| Crystal | Space group | System | Theory | Remark | Result |
|---|---|---|---|---|---|
| AuTe2Y | Amm2 | electrons in the conduction band | r2SCAN with spin–orbit coupling | The undoped crystal's own electrons and holes change the coefficient by 10 μV/K or more up to 10²¹ per cm³ at 300 K, up to 10²¹ at 600 K and up to 10²¹ at 900 K, and the second set's often at heavier doping and lower temperature too. Those values hang on the overlap, and on giving electrons and holes the same relaxation time. r2SCAN can close a real gap. HSE06 gives these bands no gap | thermoelectric power (TEP) at 900 K with doping of 1e+18 per cubic centimetre -4 μV K⁻¹; thermoelectric power (TEP) at 900 K with doping of 1e+19 per cubic centimetre -4 μV K⁻¹; thermoelectric power (TEP) at 900 K with doping of 1e+20 per cubic centimetre -4 μV K⁻¹; thermoelectric power (TEP) at 900 K with doping of 1e+21 per cubic centimetre -1 μV K⁻¹ |
| SrTe3O8 | P42/m | electrons | HSE06 with spin–orbit coupling | - | thermoelectric power (TEP) at 900 K with doping of 1e+18 per cubic centimetre -689 μV K⁻¹; thermoelectric power (TEP) at 900 K with doping of 1e+19 per cubic centimetre -491 μV K⁻¹; thermoelectric power (TEP) at 900 K with doping of 1e+20 per cubic centimetre -296 μV K⁻¹; thermoelectric power (TEP) at 900 K with doping of 1e+21 per cubic centimetre -125 μV K⁻¹ |
| Hg5Te4S | R3m | electrons | r2SCAN with spin–orbit coupling | The undoped crystal's own electrons and holes change the coefficient by 10 μV/K or more up to 10¹⁹ per cm³ at 300 K, up to 10²⁰ at 600 K and up to 10²⁰ at 900 K, and the second set's often at heavier doping and lower temperature too. Those values hang on the gap, and on giving electrons and holes the same relaxation time. r2SCAN usually makes a gap too narrow | thermoelectric power (TEP) at 900 K with doping of 1e+19 per cubic centimetre -20 μV K⁻¹; thermoelectric power (TEP) at 900 K with doping of 1e+20 per cubic centimetre -99 μV K⁻¹ |
| LaTaO4 | Cmc21 | electrons | HSE06 with spin–orbit coupling | - | thermoelectric power (TEP) at 900 K with doping of 1e+18 per cubic centimetre -763 μV K⁻¹; thermoelectric power (TEP) at 900 K with doping of 1e+19 per cubic centimetre -565 μV K⁻¹; thermoelectric power (TEP) at 900 K with doping of 1e+20 per cubic centimetre -368 μV K⁻¹; thermoelectric power (TEP) at 900 K with doping of 1e+21 per cubic centimetre -178 μV K⁻¹ |
| Ba2BiDyO6 | Fm-3m | holes in the valence band | r2SCAN with spin–orbit coupling | - | thermoelectric power (TEP) at 900 K with doping of 1e+18 per cubic centimetre 860 μV K⁻¹; thermoelectric power (TEP) at 900 K with doping of 1e+19 per cubic centimetre 662 μV K⁻¹; thermoelectric power (TEP) at 900 K with doping of 1e+20 per cubic centimetre 464 μV K⁻¹; thermoelectric power (TEP) at 900 K with doping of 1e+21 per cubic centimetre 267 μV K⁻¹ |
| B2Ba4N4O | Cmce | holes in the valence band | r2SCAN with spin–orbit coupling | - | thermoelectric power (TEP) at 900 K with doping of 1e+18 per cubic centimetre 763 μV K⁻¹; thermoelectric power (TEP) at 900 K with doping of 1e+19 per cubic centimetre 565 μV K⁻¹; thermoelectric power (TEP) at 900 K with doping of 1e+20 per cubic centimetre 367 μV K⁻¹; thermoelectric power (TEP) at 900 K with doping of 1e+21 per cubic centimetre 173 μV K⁻¹ |
| NaNdSe2 | R-3m | electrons in the conduction band | hybrid DFT (HSE06) | - | thermoelectric power (TEP) at 900 K with doping of 1e+18 per cubic centimetre -660 μV K⁻¹; thermoelectric power (TEP) at 900 K with doping of 1e+19 per cubic centimetre -462 μV K⁻¹; thermoelectric power (TEP) at 900 K with doping of 1e+20 per cubic centimetre -268 μV K⁻¹; thermoelectric power (TEP) at 900 K with doping of 1e+21 per cubic centimetre -106 μV K⁻¹ |
| Cs4Mg3H10 | Cmce | electrons | r2SCAN with spin–orbit coupling | - | thermoelectric power (TEP) at 900 K with doping of 1e+18 per cubic centimetre -653 μV K⁻¹; thermoelectric power (TEP) at 900 K with doping of 1e+19 per cubic centimetre -455 μV K⁻¹; thermoelectric power (TEP) at 900 K with doping of 1e+20 per cubic centimetre -263 μV K⁻¹; thermoelectric power (TEP) at 900 K with doping of 1e+21 per cubic centimetre -103 μV K⁻¹ |
| BiS6Sc3 | P21/m | holes in the valence band | r2SCAN with spin–orbit coupling | - | thermoelectric power (TEP) at 900 K with doping of 1e+18 per cubic centimetre 677 μV K⁻¹; thermoelectric power (TEP) at 900 K with doping of 1e+19 per cubic centimetre 479 μV K⁻¹; thermoelectric power (TEP) at 900 K with doping of 1e+20 per cubic centimetre 285 μV K⁻¹; thermoelectric power (TEP) at 900 K with doping of 1e+21 per cubic centimetre 119 μV K⁻¹ |
| Tb2MgGe2 | P4/mbm | electrons | r2SCAN with spin–orbit coupling | The undoped crystal's own electrons and holes change the coefficient by 10 μV/K or more up to 10²¹ per cm³ at 300 K, up to 10²¹ at 600 K and up to 10²¹ at 900 K, and the second set's often at heavier doping and lower temperature too. Those values, of which some even have their sign reversed, hang on the overlap, and on giving electrons and holes the same relaxation time. r2SCAN can close a real gap. In the DFT code and without spin-orbit coupling, HSE06 gives these bands no gap | thermoelectric power (TEP) at 900 K with doping of 1e+18 per cubic centimetre 6 μV K⁻¹; thermoelectric power (TEP) at 900 K with doping of 1e+19 per cubic centimetre 6 μV K⁻¹; thermoelectric power (TEP) at 900 K with doping of 1e+20 per cubic centimetre 6 μV K⁻¹; thermoelectric power (TEP) at 900 K with doping of 1e+21 per cubic centimetre 7 μV K⁻¹ |
| AsO8VY2 | I-4m2 | electrons in the conduction band | HSE06 with spin–orbit coupling | - | thermoelectric power (TEP) at 900 K with doping of 1e+18 per cubic centimetre -733 μV K⁻¹; thermoelectric power (TEP) at 900 K with doping of 1e+19 per cubic centimetre -534 μV K⁻¹; thermoelectric power (TEP) at 900 K with doping of 1e+20 per cubic centimetre -338 μV K⁻¹; thermoelectric power (TEP) at 900 K with doping of 1e+21 per cubic centimetre -153 μV K⁻¹ |
| B3Be3F4NaO9Sr3 | R3m | electrons in the conduction band | HSE06 with spin–orbit coupling | - | thermoelectric power (TEP) at 900 K with doping of 1e+18 per cubic centimetre -555 μV K⁻¹; thermoelectric power (TEP) at 900 K with doping of 1e+19 per cubic centimetre -358 μV K⁻¹; thermoelectric power (TEP) at 900 K with doping of 1e+20 per cubic centimetre -173 μV K⁻¹ |
| O8PbZr3 | I-42m | electrons in the conduction band | HSE06 with spin–orbit coupling | - | thermoelectric power (TEP) at 900 K with doping of 1e+18 per cubic centimetre -638 μV K⁻¹; thermoelectric power (TEP) at 900 K with doping of 1e+19 per cubic centimetre -440 μV K⁻¹; thermoelectric power (TEP) at 900 K with doping of 1e+20 per cubic centimetre -250 μV K⁻¹; thermoelectric power (TEP) at 900 K with doping of 1e+21 per cubic centimetre -109 μV K⁻¹ |
| rhombohedral LaOF | R-3m | electrons | r2SCAN with spin–orbit coupling | - | thermoelectric power (TEP) at 900 K with doping of 1e+18 per cubic centimetre -768 μV K⁻¹; thermoelectric power (TEP) at 900 K with doping of 1e+19 per cubic centimetre -570 μV K⁻¹; thermoelectric power (TEP) at 900 K with doping of 1e+20 per cubic centimetre -371 μV K⁻¹; thermoelectric power (TEP) at 900 K with doping of 1e+21 per cubic centimetre -174 μV K⁻¹ |
| As6O11Sr2 | P1 | electrons in the conduction band | HSE06 with spin–orbit coupling | - | thermoelectric power (TEP) at 900 K with doping of 1e+18 per cubic centimetre -729 μV K⁻¹; thermoelectric power (TEP) at 900 K with doping of 1e+19 per cubic centimetre -531 μV K⁻¹; thermoelectric power (TEP) at 900 K with doping of 1e+20 per cubic centimetre -332 μV K⁻¹; thermoelectric power (TEP) at 900 K with doping of 1e+21 per cubic centimetre -132 μV K⁻¹ |
| InSiTe3 | P-31m | electrons in the conduction band | r2SCAN with spin–orbit coupling | The undoped crystal's own electrons and holes change the coefficient by 10 μV/K or more up to 10¹⁸ per cm³ at 600 K and up to 10¹⁹ at 900 K, and the second set's often at heavier doping and lower temperature too. Those values hang on the gap, and on giving electrons and holes the same relaxation time. r2SCAN usually makes a gap too narrow. HSE06 gives these bands a gap of 0.81 eV | thermoelectric power (TEP) at 900 K with doping of 1e+18 per cubic centimetre -188 μV K⁻¹; thermoelectric power (TEP) at 900 K with doping of 1e+19 per cubic centimetre -364 μV K⁻¹; thermoelectric power (TEP) at 900 K with doping of 1e+20 per cubic centimetre -237 μV K⁻¹; thermoelectric power (TEP) at 900 K with doping of 1e+21 per cubic centimetre -84 μV K⁻¹ |
| CeO4Si | I41/amd | electrons in the conduction band | r2SCAN with spin–orbit coupling | The undoped crystal's own electrons and holes change the coefficient by 10 μV/K or more up to 10¹⁸ per cm³ at 900 K, and the second set's often at heavier doping and lower temperature too. Those values hang on the gap, and on giving electrons and holes the same relaxation time. r2SCAN usually makes a gap too narrow. HSE06 gives these bands a gap of 3.09 eV; The electrons are so heavy that they may hop rather than move in bands, which the calculation assumes | thermoelectric power (TEP) at 900 K with doping of 1e+18 per cubic centimetre -432 μV K⁻¹; thermoelectric power (TEP) at 900 K with doping of 1e+19 per cubic centimetre -721 μV K⁻¹; thermoelectric power (TEP) at 900 K with doping of 1e+20 per cubic centimetre -528 μV K⁻¹; thermoelectric power (TEP) at 900 K with doping of 1e+21 per cubic centimetre -329 μV K⁻¹ |
| chalcopyrite As2BeGe | - | holes in the valence band | HSE06 with spin–orbit coupling | - | thermoelectric power (TEP) at 900 K with doping of 1e+18 per cubic centimetre 605 μV K⁻¹; thermoelectric power (TEP) at 900 K with doping of 1e+19 per cubic centimetre 410 μV K⁻¹; thermoelectric power (TEP) at 900 K with doping of 1e+20 per cubic centimetre 226 μV K⁻¹; thermoelectric power (TEP) at 900 K with doping of 1e+21 per cubic centimetre 92 μV K⁻¹ |
| antiperovskite AsMg3N | - | holes in the valence band | r2SCAN with spin–orbit coupling | - | thermoelectric power (TEP) at 900 K with doping of 1e+18 per cubic centimetre 650 μV K⁻¹; thermoelectric power (TEP) at 900 K with doping of 1e+19 per cubic centimetre 453 μV K⁻¹; thermoelectric power (TEP) at 900 K with doping of 1e+20 per cubic centimetre 266 μV K⁻¹; thermoelectric power (TEP) at 900 K with doping of 1e+21 per cubic centimetre 135 μV K⁻¹ |
| double perovskite LaMgNaO6Te | - | electrons in the conduction band | r2SCAN with spin–orbit coupling | - | thermoelectric power (TEP) at 900 K with doping of 1e+18 per cubic centimetre -558 μV K⁻¹; thermoelectric power (TEP) at 900 K with doping of 1e+19 per cubic centimetre -361 μV K⁻¹; thermoelectric power (TEP) at 900 K with doping of 1e+20 per cubic centimetre -176 μV K⁻¹ |
| KO2Pr | R-3m | electrons in the conduction band | r2SCAN with spin–orbit coupling | - | thermoelectric power (TEP) at 900 K with doping of 1e+18 per cubic centimetre -696 μV K⁻¹; thermoelectric power (TEP) at 900 K with doping of 1e+19 per cubic centimetre -498 μV K⁻¹; thermoelectric power (TEP) at 900 K with doping of 1e+20 per cubic centimetre -302 μV K⁻¹; thermoelectric power (TEP) at 900 K with doping of 1e+21 per cubic centimetre -128 μV K⁻¹ |
| BaMgP2O7 | P21/c | holes | r2SCAN with spin–orbit coupling | The holes are so heavy that they may hop rather than move in bands, which the calculation assumes | thermoelectric power (TEP) at 900 K with doping of 1e+18 per cubic centimetre 844 μV K⁻¹; thermoelectric power (TEP) at 900 K with doping of 1e+19 per cubic centimetre 645 μV K⁻¹; thermoelectric power (TEP) at 900 K with doping of 1e+20 per cubic centimetre 447 μV K⁻¹; thermoelectric power (TEP) at 900 K with doping of 1e+21 per cubic centimetre 249 μV K⁻¹ |
| HgMgTe2 | Pmn21 | electrons in the conduction band | r2SCAN with spin–orbit coupling | - | thermoelectric power (TEP) at 900 K with doping of 1e+18 per cubic centimetre -367 μV K⁻¹; thermoelectric power (TEP) at 900 K with doping of 1e+19 per cubic centimetre -192 μV K⁻¹; thermoelectric power (TEP) at 900 K with doping of 1e+20 per cubic centimetre -84 μV K⁻¹ |
| Ag2Cr2O7 | P-1 | holes in the valence band | r2SCAN with spin–orbit coupling | The undoped crystal's own electrons and holes change the coefficient by 10 μV/K or more up to 10¹⁸ per cm³ at 900 K, and the second set's often at heavier doping and lower temperature too. Those values hang on the gap, and on giving electrons and holes the same relaxation time. r2SCAN usually makes a gap too narrow. HSE06 gives these bands a gap of 2.42 eV | thermoelectric power (TEP) at 900 K with doping of 1e+18 per cubic centimetre 722 μV K⁻¹; thermoelectric power (TEP) at 900 K with doping of 1e+19 per cubic centimetre 602 μV K⁻¹; thermoelectric power (TEP) at 900 K with doping of 1e+20 per cubic centimetre 404 μV K⁻¹; thermoelectric power (TEP) at 900 K with doping of 1e+21 per cubic centimetre 208 μV K⁻¹ |